We ran LDA on defect chalcopyrite CdAl2Se4 (space group No. 82) (-0.8% biaxial strain in the (001) plane) and found that its hole mass (harmonic mean over directions) is 0.363 m_e, its energy relative to the unstrained cell is 0.477 meV/atom and its mean in-plane stress, positive in tension is -0.392 GPa.
When GdV2O4 (space group No. 5) is calculated with r²SCAN+U shifted to the HSE06 gap, the onset of direct absorption at 10 per μm is 1.52 eV and the efficiency of an ideal solar cell 0.5 μm thick by direct absorption is 27.8 %.
When Li2PdO2 (space group No. 71) is calculated with HSE06, the electronic permittivity is 4.31, the refractive index is 2.08, the birefringence is 0.401, the reflectance below the gap is 0.122 and the electronic polarisability is 6.45 Å³ per formula unit.
We ran r²SCAN+rVV10 on Ta2PtSe7 (space group No. 12) and found that its resistivity times mean free path along worst axis is 703 ×10⁻¹⁶ Ω m².